Au (110)/TlBiS₂ (10-14) Schottky contact by r²SCAN+rVV10 with HSE06 band edges (remark: this method failed a lab check: a barrier's change between two metals on one substrate) → hole barrier 0.812 eV